[r2SCAN with HSE06 band edges] Al2SiO5 (Pnnm), Cl on O's site, site 4g at 0.42 0.64 0: E(1+/1−) - E_VBM = 4.69 eV, E_CBM - E(1+/1−) = 2.14 eV